DFT results

According to HSE06 with spin-orbit coupling where it matters, at 300 K, tetragonal MnAlSi [P4/mmm] (carriers: holes) has a density-of-states mass of the holes in HSE06 of 3.16 mₑ. According to r2SCAN shifted to the HSE06 gap, GaAlO3 [Pna21] has a refractive index at long wavelengths of 1.79, an electronic permittivity of 3.21, a refractive index at 589 nm of 1.81, a birefringence at long wavelengths of 0.027, a birefringence at 589 nm of 0.027 and a Abbe number of 60. At the DFT-r2SCAN level, a neutral Fe vacancy in Fe6AlSi [P4/mmm] (site 1b at 0 0 0.5, Fe-rich) shows a formation energy of 1.55 eV. At the DFT-HSE06 level, the (201) face of monoclinic calcium gluconate (C12H22CaO14) [C2] (H (out of HO) termination above O, HO (out of H3O), H2C2, 2 H (out of H3O), HC2, O (out of HO) and O, from the bulk band edges) shows a surface ionization energy of 8.46 eV. According to r2SCAN+U, MgFe2PaO6 [R3] has an energy above hull of 76 meV/atom, a density of 6.58 g/cm³ and a formation energy with spin-orbit coupling of -2.658 eV/atom. According to DFT-r2SCAN, tetragonal NbNiAuZn [P4mm] has an interband ε2 (0.5 eV) of 68, an interband ε2 (0.75 eV) of 42, an interband ε2 (1 eV) of 35, an interband ε2 (1.25 eV) of 24, an interband ε2 (1.5 eV) of 20 and an interband ε2 (2 eV) of 16. At the DFT-HSE06 level, orthorhombic CaAs2 [Pna2_1] shows a calculated least direct gap of 1.63 eV. At the r2SCAN+U level, tetragonal MgGaCrO4 [P4_122] shows a mean electron effective mass of 2.90 m_e. According to DFT-HSE06, rhombohedral CuGaC4PN3 [R3m] (remark: doubtful: it includes the strain energy of another functional's geometry) has an energy of mixing from CuGaC4N4 and CuGaC4P4 in the P-43m structure of -31.97 meV/atom. At the r2SCAN+SOC level, monoclinic LiCrGeS3 [P2_1/m] shows a magnetic anisotropy constant of 0.029 MJ/m³ and a magnetic anisotropy energy of 0.019 meV per magnetic atom. At the PBEsol+SOC level, Ta4Nb4Ru [I4/mmm] shows a resistivity at 300 K (a) of 30 μΩ cm and a resistivity at 300 K (c) of 14 μΩ cm. According to DFT-r2SCAN, tetragonal Zr3Pd4Bi4 [I-42m] has an electronic permittivity of 20.7, an ionic permittivity of 3.13, a refractive index of 4.55, a birefringence of 0.080, a reflectance below the gap of 0.409 and an electronic polarisability of 55.4 Å³ per formula unit. According to r2SCAN+rVV10, tetragonal K2CuBr4 [P4/mmm] has a formation energy of -1.29 eV/atom. According to DFT-r2SCAN, a-Mo-Co (23 at.% Co, balance Mo) (remark: a learned potential made the glass; some cells are partly ordered) has a density of 9.83 g/cm³. At the DFT-r2SCAN level, hexagonal Y3AgAu2In3 [P-62m] shows a states at the Fermi level per eV per atom of its element (Y 4d) of 0.51, a states at the Fermi level per eV per atom of its element (Ag 4d) of 0.031, a states at the Fermi level per eV per atom of its element (Au 5d) of 0.056, a states at the Fermi level per eV per atom of its element (In 5s) of 0.026 and a states at the Fermi level per eV per atom of its element (In 5p) of 0.27. At the DFT-HSE06 level, monoclinic Sc5NbRu8In2 [P2/m] shows a density of states within about 0.4 eV of the Fermi level of 0.462 states/eV per atom.